First-principles data

compound	space group	functional	result
Nb2V4MoMn	Cmmm	SevenNet-0 (machine-learned potential)	unit-cell volume 232.4 Å³; number of atoms in the cell 16
ZrTiSe4	C2/m	r²SCAN+D3(BJ)	unit-cell volume 284.8 Å³; number of formula units Z 2
TiW2O8	C2/c	HSE06	unit-cell volume 521.4 Å³; number of atoms in the cell 44
ordered Ge₀.₅Si₀.₅O₂	P321, no. 150	CHGNet 0.3.0 (machine-learned potential)	unit-cell volume 204.5 Å³; number of atoms in the cell 12; volume per atom 17.04 Å³
BiSbTe₃	R3m, no. 160	PBE+D3(BJ)	unit-cell volume (hexagonal axes) 487.9 Å³; number of atoms in the cell 15
IrCrO₄	I4₁md, no. 109	r²SCAN+U	unit-cell volume (Z = 4) 244.6 Å³
AlIn₂PAs₂	Pm, no. 6	r²SCAN	unit-cell volume 307.2 Å³; number of formula units Z 2; volume per atom 25.60 Å³
PtRh₂CoLa₆	R3, no. 146	r²SCAN	unit-cell volume (hexagonal axes, Z = 3) 878.7 Å³
Si₃TiO₈	Cmmm, no. 65	PBE	unit-cell volume (Z = 2) 255.8 Å³; volume per atom 10.66 Å³
AlTeI₇	Pc, no. 7	r²SCAN+D4	unit-cell volume (18 atoms) 837.2 Å³
MoTiC	Cm, no. 8	PBEsol	unit-cell volume (18 atoms) 221.2 Å³; volume per atom 12.29 Å³
cubic Laves phase Ir₂La	-	optB88-vdW	unit-cell volume (24 atoms) 466.0 Å³
SrNa₂GeS₄	Fmm2, no. 42	r²SCAN	unit-cell volume (32 atoms) 729.6 Å³
AgZnCaSi₂	I4̄m2, no. 119	N12	unit-cell volume 175.2 Å³; number of formula units Z 2
half-Heusler BiNiSc	F4̄3m, no. 216	PBEsol	unit-cell volume 234.5 Å³; number of atoms in the cell 12
ZrAl₂PbO₆	P3̄m1, no. 164	MACE-MPA-0 (machine-learned potential)	unit-cell volume (Z = 1) 124.7 Å³
FeCo2F9	P1	PBE+U	unit-cell volume 317.8 Å³; number of atoms in the cell 24
InLuCl₆	C2/m, no. 12	rev-vdW-DF2	unit-cell volume (Z = 4) 879.4 Å³
Sn₂V	P6₄22, no. 181	MACE-MPA-0 (machine-learned potential)	unit-cell volume 179.4 Å³; number of formula units Z 3
Zn3MoN4	Pbca	r²SCAN	unit-cell volume 786.6 Å³; number of formula units Z 8
BaAs3	P21/c	r²SCAN	unit-cell volume (Z = 4) 467.5 Å³; volume per atom 29.22 Å³
AlYSe₃	Pm, no. 6	r²SCAN+rVV10	unit-cell volume 277.4 Å³; number of atoms in the cell 10
InGa3P2Sb2	Pm	r²SCAN	unit-cell volume 205.1 Å³; number of atoms in the cell 8; volume per atom 25.63 Å³
HgTl₂Cl₃F	Immm, no. 71	r²SCAN+rVV10	unit-cell volume 375.2 Å³; number of formula units Z 2